First-principles data

* AmTiSiO5 (space group Cc): r2SCAN+U mean Am Bader volume 18.2 Å^3, mean Ti Bader volume 7.7 Å^3, mean Si Bader volume 2.8 Å^3, mean O Bader volume 13.7 Å^3
* monoclinic RuZr2Si2 (space group C2/m, monoclinic): r2SCAN meta-GGA DOS at the Fermi level 0.40 per eV per atom
* tetragonal ordered GaP0.2As0.8 (space group I-4m2, tetragonal), (001) plane strained biaxially by -0.8%: DFT (PBEsol) cell volume per atom 22 A^3/atom
* Nb2C (space group P-3m1): rev-vdW-DF2 formation energy per atom -0.6 eV atom⁻¹; vs expt.: Nb2C (α, orthorhombic): formation enthalpy = -186.3 kJ/mol
* orthorhombic VMnAgSe4 (space group Imma, orthorhombic): r2SCAN+rVV10 cell volume per atom 22 A^3/atom
* monoclinic SnZrS2TeSe (space group Cc, monoclinic), (1+1) SL: DFT (PBEsol) ρ 5.193 g/cm³, mean nearest-neighbour distance 2.608 Å, unit-cell parameter a 10.45 Å, length of lattice vector b 11.16 Å, lattice parameter c 7.361 Å, conventional unit-cell parameter β 134.2 deg
* monoclinic FeHCl4 (space group P21/m, monoclinic): r2SCAN+U+rVV10 mean Fe Bader volume 11.1 Å^3, mean H Bader volume 4.3 Å^3, mean Cl Bader volume 32.2 Å^3
* tetragonal AuAg2Mn (space group I4/mmm, tetragonal): r2SCAN meta-GGA electric field gradient Vzz at Mn 1.43 ×10²¹ V/m², asymmetry parameter of the electric field gradient at Mn 0.02, Mn quadrupolar coupling magnitude 11.4 MHz, highest nuclear quadrupole resonance frequency of manganese 3.42 MHz, electric field gradient Vzz at Ag -1.40 ×10²¹ V/m², asymmetry parameter of the electric field gradient at Ag 0.35
* Cd4SiGeO8 (space group F-43m): MACE-MPA-0 (machine-learned potential) G_VRH 46.67 GPa, Hill-averaged Young's modulus 125.9 GPa, elastic stiffness coefficient c11 201.6 GPa, elastic stiffness coefficient c12 107.8 GPa, elastic stiffness coefficient c44 46.53 GPa, Poisson's ratio (Voigt–Reuss–Hill average) 0.349
* orthorhombic CuY (space group Cmcm, orthorhombic): r2SCAN meta-GGA Im ε_inter at ħω = 0.5 eV 70, Im ε_inter at ħω = 0.75 eV 54, Im ε_inter at ħω = 1 eV 36, Im ε_inter at ħω = 1.25 eV 30, Im ε_inter at ħω = 1.5 eV 25, Im ε_inter at ħω = 2 eV 12
* rhombohedral Na3PO3Se (space group R3c, rhombohedral): r2SCAN meta-GGA energy separation ΔE to the next valence band 0.00 eV
* monoclinic AlNaTeS (space group Cc, monoclinic): r2SCAN+rVV10 me* (10° from [001]) 0.29 m₀, electron mass transverse to that direction 0.28 m₀
* orthorhombic Be5K2As4 (space group Cmcm, orthorhombic): r2SCAN meta-GGA mean atoms-in-molecules (AIM) charge on K 0.75 e, mean atoms-in-molecules (AIM) charge on Be 1.55 e, mean atoms-in-molecules (AIM) charge on As -2.32 e
* triclinic ordered Hf0.6Zr0.4S1.2Te0.8 (space group P1, triclinic), neutral antisite Te on the S sublattice (site 6 of 6), 30-atom simulation cell, with respect to the elemental phases: r2SCAN meta-GGA (remark: doubtful: it includes the strain energy of another functional's geometry) formation energy 1.2 eV
* orthorhombic Pd2Sc2Ge3 (space group Cmcm, orthorhombic): r2SCAN meta-GGA mean atoms-in-molecules (AIM) charge on Sc 1.57 e, mean atoms-in-molecules (AIM) charge on Pd -0.69 e, mean atoms-in-molecules (AIM) charge on Ge -0.59 e
* monoclinic C7H4O3Pb (space group P21/c, monoclinic): r2SCAN+rVV10 E_hull 166 meV/atom, E_coh 5.44 eV atom⁻¹, ρ 3.43 g/cm³, energy of formation including the spin-orbit interaction -0.417 eV atom⁻¹
* tetragonal Ga4Pt3IrSr2 (space group P-4m2, tetragonal): r2SCAN meta-GGA formation energy per atom -0.9 eV atom⁻¹
* Cu2CdGeTe2Se2 (space group Fmm2), Li on Cd's site, in the growth that favours it most: r2SCAN+rVV10 with HSE06 band edges formation energy with the Fermi level at midgap 0.24 eV
* orthorhombic VSr2O4: r2SCAN+U magnetic moment 0.0 μB per atom
* orthorhombic CuZrHfGe4 (space group Cmcm, orthorhombic): r2SCAN meta-GGA electric field gradient Vzz at Hf -1.93 ×10²¹ V/m², asymmetry parameter of the electric field gradient at Hf 0.11, Hf quadrupolar coupling magnitude 157 MHz, highest nuclear quadrupole resonance frequency of hafnium 33.7 MHz, electric field gradient Vzz at Zr -0.20 ×10²¹ V/m², asymmetry parameter of the electric field gradient at Zr 0.76
* tetragonal ordered LaPd2Sb0.5As1.5 (space group P-4m2, tetragonal): r2SCAN meta-GGA lanthanum 5d occupation number per atom 2.1, centroid of the occupied La 5d PDOS (EF = 0) -2.69 eV, lanthanum 4f occupation number per atom 0.2, centroid of the occupied La 4f PDOS (EF = 0) -1.93 eV, palladium 4d occupation number per atom 9.2, centroid of the occupied Pd 4d PDOS (EF = 0) -3.54 eV
* rhombohedral Pb2RaP2 (space group R-3m, rhombohedral): r2SCAN+rVV10 electron DOS effective mass 0.19 m₀, effective density of states for electrons at T = 300 K 2e+18 per cm³, energy difference between the first and second conduction bands 1.74 eV, effective mass of a hole (m*h) 0.31 m₀, mdh* 0.28 m₀, effective DOS Nv (T = 300 K) 3.7e+18 per cm³
* monoclinic YBa3Sb3 (space group C2/c, monoclinic): r2SCAN+rVV10 occupied Sb 5p band centre relative to the VBM -1.55 eV
* triclinic Cu3Ag3P2S8 (space group P1, triclinic), Ag interstitial: r2SCAN with HSE06 band edges (remark: further charges may be stable) (+1/−1) charge transition level above the VBM 1.89 eV, (+1/−1) charge transition level below the CBM 0.45 eV